First-principles data

Crystal & Symmetry & Case & Method & Result & measured \\
\hline
Ge$_{2}$ON$_{2}$ & Imm2 & - & HSE06 & calculated least direct gap 4.54 eV; density 4.52 g/cm³; energy above competing phases 28 meV/atom & - \\
half-Heusler TiNiSn & F-43m & - & optB86b-vdW & isotropic shear modulus 70.6 GPa; isotropic Young's modulus 180 GPa; isotropic Poisson's ratio 0.273; elastic constant C11 232 GPa; elastic constant C12 81.9 GPa; elastic constant C13 81.9 GPa & shear modulus 67.5 GPa (half-Heusler, isotropic polycrystal, printed as c44, RUS), Young's modulus 171.6 GPa (half-Heusler, polycrystal, hot-pressed, RUS), Poisson's ratio 0.271 (half-Heusler, polycrystal, RUS) \\
Ge$_{4}$Si$_{3}$C & R3m & +3% (11-20) biaxial strain & r²SCAN & volume 19.9 Å³ per atom & - \\
(001)-oriented Ta$_{4}$CoP surface & P4/mcc & top layer 4 Ta, then CoP and, on the other side, top layer CoP, then 4 Ta & r²SCAN & mean surface energy 2.69 J/m²; mean tensile surface stress averaged over directions 2.5 N/m & - \\
SrNiH$_{6}$ & R-3m & - & r²SCAN & lowest optical phonon at the zone centre (negative if imaginary) 108.0 cm⁻¹; mean electronic relative permittivity 4.580; long-wavelength refractive index (mean over directions) 2.140; birefringence (extraordinary less ordinary index) 0.069 & - \\
VSb$_{3}$(PO$_{4}$)$_{6}$ & P1 & - & r2SCAN+U & rms displacement at 298 K (P, a) 0.066 Å; rms displacement at 298 K (P, b) 0.066 Å; rms displacement at 298 K (P, c) 0.069 Å; rms displacement at 298 K (O, a) 0.097 Å; rms displacement at 298 K (O, b) 0.098 Å; rms displacement at 298 K (O, c) 0.103 Å & - \\
FeAu$_{4}$ & - & thin (101)-oriented layer, ~8 Å slab cut parallel to the {551} planes of the cubic parent structure & PBEsol & work function 5.07 eV & - \\
I4/mmm In(101) on P63/mmc SrIn2P2(0001) & - & - & r2SCAN+rVV10 & shortest distance across 2.82 Å; interface dipole -0.509 eV & - \\